First-principles data

Crystal	Symmetry	Functional	Elastic stiffness C11 [GPa]	Elastic stiffness C12 [GPa]	Elastic stiffness C13 [GPa]	Elastic stiffness C33 [GPa]	Elastic stiffness C44 [GPa]	Elastic stiffness C14 [GPa]
In1 Pt4 Sc3	R-3m	r²SCAN	214	133	105	206	27.4	-14.5